Simulation summary

Crystal; Symmetry; System; Method; Absolute Seebeck coefficient S(T = 900 K) at doping level N = 1e+18 cm⁻³ [uV/K]; Absolute Seebeck coefficient S(T = 900 K) at doping level N = 1e+19 cm⁻³ [uV/K]; Absolute Seebeck coefficient S(T = 900 K) at doping level N = 1e+20 cm⁻³ [uV/K]
Sr5(AsO4)3F; P63/m; electrons; HSE06+SOC; -534; -337; -156